r²SCAN gives Mg4TaNb3N8 [R-3m] an average Bader volume of Mg of 4.6 Å³, an average Bader volume of Ta of 10.2 Å³, an average Bader volume of Nb of 10.4 Å³ and an average Bader volume of N of 13.4 Å³.